Simulation summary

DFT (r2SCAN) gives Yb2Pt (Pnma) an avg. Bader charge (Yb) of 1.18 e and an avg. Bader charge (Pt) of -2.37 e. DFT (r2SCAN) gives Ti8FeCo2 (C2/m) an avg. Bader charge (Ti) of 0.88 e, an avg. Bader charge (Fe) of -2.54 e and an avg. Bader charge (Co) of -2.24 e.